compound	space group	theory	result
cubic lithium erbium gadolinium arsenide (Li₂₀ErGd₂As₆)	Fm3̄m	PBE+U	volume of the unit cell (Z = 4) 2159 Å³; volume per atom 18.61 Å³
titanite-type CaSi2O5	C2/c	PBE0	volume of the unit cell (Z = 4) 321.3 Å³
tetragonal neodymium gallium nitride (NdGaN₂)	I4̄2d	r2SCAN	volume of the unit cell (16 atoms) 225.6 Å³; volume per atom 14.10 Å³
cubic Ag₃PO₄	P4̄3n	PBE	volume of the unit cell 227.0 Å³; number of atoms in the cell 16
orthorhombic intermetallic V₃W₃Mo₂	Immm	PET-OMAD-S (machine-learned potential)	volume of the unit cell (Z = 2) 232.3 Å³
LaLuN2	R-3m	r2SCAN+rVV10	volume of the unit cell (hexagonal axes, Z = 3) 188.0 Å³
orthorhombic intermetallic Sr₃Au₈	Immm	MS2	volume of the unit cell 510.0 Å³; number of formula units Z 2
MgZnSe2	P3m1	PET-MAD-S 1.6 (machine-learned potential)	volume of the unit cell 98.19 Å³; number of atoms in the cell 4